La6RuRhIn2 (space group R-3)
functional: r2SCAN
energy above hull (E_hull): 58 meV per atom
cohesive energy (E_coh): 4.53 eV/atom
N(E_F): 0.53 per eV per atom
bare Sommerfeld coefficient: 12.5 mJ/(mol K²)
density: 6.45 g/cm³

Al2MgS4 (space group R-3m)
functional: r2SCAN+rVV10
constant-volume heat capacity at 50 K: 22.4 J/(mol K)
constant-volume heat capacity at 100 K: 67.9 J/(mol K)
constant-volume heat capacity at 200 K: 125.3 J/(mol K)
constant-volume heat capacity at 298 K: 148.4 J/(mol K)
constant-volume heat capacity at 600 K: 167.3 J/(mol K)
constant-volume heat capacity at 1000 K: 172.2 J/(mol K)

delafossite AlAgO2 (space group R-3m)
functional: PET-OMAD-S (machine-learned potential)
average linear CTE at 300 K: 7.531 ×10⁻⁶ K⁻¹
Grüneisen coefficient at a temperature of 300 K: 1.307
constant-pressure heat capacity (Cp) at 300 K: 74.72 J/(mol K)
entropy at 298.15 K: 72.20 J/(mol K)

BaAu4Bi (space group F-43m)
functional: r2SCAN
energy above hull (E_hull): 81 meV per atom
cohesive energy (E_coh): 3.40 eV/atom
N(E_F): 0.31 per eV per atom
bare Sommerfeld coefficient: 4.38 mJ/(mol K²)
density: 13.59 g/cm³
formation energy per atom including spin-orbit coupling: -0.400 eV/atom

SrNi2Ga2 (space group Fddd)
functional: r2SCAN
energy above hull (E_hull): 30 meV per atom
cohesive energy (E_coh): 3.77 eV/atom
N(E_F): 0.52 per eV per atom
bare Sommerfeld coefficient: 6.15 mJ/(mol K²)
density: 6.13 g/cm³

NiNSe (space group P21/c)
functional: r2SCAN+rVV10
energy above hull (E_hull): 130 meV per atom
cohesive energy (E_coh): 4.26 eV/atom
N(E_F): 0.41 per eV per atom
bare Sommerfeld coefficient: 2.91 mJ/(mol K²)
density: 4.85 g/cm³

GaPdMgY (space group F-43m)
functional: r2SCAN
energy above hull (E_hull): 97 meV per atom
cohesive energy (E_coh): 3.85 eV/atom
N(E_F): 0.50 per eV per atom
bare Sommerfeld coefficient: 4.72 mJ/(mol K²)
density: 6.16 g/cm³

VTaTe4 (space group P2/m)
functional: r2SCAN+rVV10
energy above hull (E_hull): 44 meV per atom
cohesive energy (E_coh): 4.33 eV/atom
N(E_F): 0.11 per eV per atom
bare Sommerfeld coefficient: 1.62 mJ/(mol K²)
density: 7.43 g/cm³
formation energy per atom including spin-orbit coupling: -0.442 eV/atom

Cd2BaGe2 (space group I4/mmm)
functional: r2SCAN
constant-volume heat capacity at 50 K: 65.5 J/(mol K)
constant-volume heat capacity at 100 K: 102.0 J/(mol K)
constant-volume heat capacity at 200 K: 118.0 J/(mol K)
constant-volume heat capacity at 298 K: 121.5 J/(mol K)
constant-volume heat capacity at 600 K: 124.0 J/(mol K)
constant-volume heat capacity at 1000 K: 124.5 J/(mol K)

InZn3Sr2 (space group Cm)
functional: r2SCAN
energy above hull (E_hull): 16 meV per atom
cohesive energy (E_coh): 2.07 eV/atom
N(E_F): 0.45 per eV per atom
bare Sommerfeld coefficient: 6.42 mJ/(mol K²)
density: 5.33 g/cm³

Ta2NbRu3 (space group Pmma)
functional: r2SCAN
energy above hull (E_hull): 47 meV per atom
cohesive energy (E_coh): 7.22 eV/atom
N(E_F): 0.51 per eV per atom
bare Sommerfeld coefficient: 7.14 mJ/(mol K²)
density: 13.33 g/cm³
formation energy per atom including spin-orbit coupling: -0.349 eV/atom

Ag5Co4Nb (space group P4/mmm)
functional: PBEsol+DMFT
γ_el: 317.4 mJ/(mol K²)